First-principles data

crystal & symmetry & system & method & result \\
\hline
hexagonal ScMg$_3$Ag$_2$ & P6$_3$/mmc, #194 & - & r²SCAN & hyperbolic spectral bandwidth Δ(ħω) 0.00 eV; average interband ε₂ between 800 and 2500 nm 36 \\
Eu3Cu8Sn4 & P63mc & - & r²SCAN & orbital-resolved DOS at E$_F$ for Eu 5d (eV⁻¹ per Eu atom) 0.51; orbital-resolved DOS at E$_F$ for Eu 4f (eV⁻¹ per Eu atom) 0.84; orbital-resolved DOS at E$_F$ for Cu 3d (eV⁻¹ per Cu atom) 0.097; orbital-resolved DOS at E$_F$ for Sn 5s (eV⁻¹ per Sn atom) 0.028; orbital-resolved DOS at E$_F$ for Sn 5p (eV⁻¹ per Sn atom) 0.49 \\
monoclinic zirconium oxide & P2$_1$/c, #14 & vacant Zr site & r2SCAN with HSE06 band edges & number of unpaired electrons in the +1 charge state 1; number of unpaired electrons in the 0 charge state 0.00; number of unpaired electrons in the -1 charge state 1 \\
monoclinic IrSiS & P2$_1$, #4 & - & r²SCAN & elastic stiffness constant C$_{44}$ 94.9 GPa; elastic stiffness constant C$_{55}$ 101 GPa; elastic stiffness constant C$_{66}$ 108 GPa; elastic stiffness constant C$_{15}$ 21.2 GPa; elastic stiffness constant C$_{25}$ -19.6 GPa; elastic stiffness constant C$_{35}$ -24.3 GPa \\